Computed values

| formula | space group | theory | result |
|---|---|---|---|
| ferroelectric lithium tantalate | - | DFT (LDA) | unit-cell volume (hexagonal axes) 304.5 Å³; number of atoms in the cell 30; volume per atom 10.15 Å³ |
| Ru2Pt | P-62m | DFT-r2SCAN | unit-cell volume 84.47 Å³; number of formula units Z 2 |
| Li₄NI | P4/nmm | r2SCAN+D3(BJ) | unit-cell volume (Z = 2) 249.9 Å³ |
| InPbSb2 | R-3m | DFT-HSE06 | unit-cell volume (hexagonal axes) 354.1 Å³; number of atoms in the cell 12; volume per atom 29.51 Å³ |
| InGaAl₂O₆ | Cm | DFT-PBEsol | unit-cell volume 219.0 Å³; number of formula units Z 2 |
| K₃ScCl₆ | Fm3̄m | BLYP | unit-cell volume 1308 Å³; number of atoms in the cell 40 |
| Cd₂Zn₃O₅ | R3m | DFT-PBE | unit-cell volume (hexagonal axes, 30 atoms) 423.9 Å³; volume per atom 14.13 Å³ |
| YAuSn | P6₃mc | DFT-r2SCAN | unit-cell volume (6 atoms) 141.2 Å³; volume per atom 23.54 Å³ |
| NaAg₂TcF₈ | P2/m | r2SCAN+rVV10 | unit-cell volume (Z = 1) 170.5 Å³; volume per atom 14.21 Å³ |
| Mg₃Y₃RhCuZn | P6̄2m | PET-OMat-S (machine-learned potential) | unit-cell volume (Z = 2) 391.4 Å³ |
| EuTiN₂ | Fd3̄m | DFT-r2SCAN | unit-cell volume 786.6 Å³; number of formula units Z 16 |
| MgZr2Rh5B2 | P4/mbm | DFT-r2SCAN | unit-cell volume (Z = 2) 274.2 Å³; volume per atom 13.71 Å³ |
| Sr3MgO4 | Cmmm | MACE-MPA-0 (machine-learned potential) | unit-cell volume 252.6 Å³; number of formula units Z 2 |
| K₆MnSe₄ | P6₃mc | r2SCAN+rVV10 | unit-cell volume (22 atoms) 706.9 Å³; volume per atom 32.13 Å³ |
| La₂AsN | Fd3̄m | MACE-MPA-0+D3(BJ) (machine-learned potential) | unit-cell volume (64 atoms) 1462 Å³; volume per atom 22.84 Å³ |
| TiSiC₂ | P6₃mc | PET-OMAD-S (machine-learned potential) | unit-cell volume 93.09 Å³; number of formula units Z 2 |
| cubic SrTiO3 | Pm-3m | RPBE | unit-cell volume (Z = 1) 62.65 Å³ |
| ZrTa₃Si₄Te₄ | I4mm | r2SCAN+D3(BJ) | unit-cell volume (Z = 2) 509.2 Å³ |
| In2AlN3 | P3m1 | PET-OMAD-S (machine-learned potential) | unit-cell volume (6 atoms) 82.70 Å³ |
| LaSnBi | Cmcm | DFT-PBEsol | unit-cell volume (12 atoms) 360.5 Å³ |
| CoInSi | P21/m | DFT-HSE06 | unit-cell volume (6 atoms) 91.38 Å³ |
| Tl2Zn3Se2S2 | P-4m2 | r2SCAN+rVV10 | unit-cell volume (9 atoms) 209.8 Å³ |
| ZnSnS₃ | R3c | PET-OMat-S+D3(BJ) (machine-learned potential) | unit-cell volume (hexagonal axes) 601.9 Å³; number of atoms in the cell 30; volume per atom 20.06 Å³ |
| Cs2Pb2BrCl5 | Cm | DFT-r2SCAN | unit-cell volume 701.4 Å³; number of atoms in the cell 20; volume per atom 35.07 Å³ |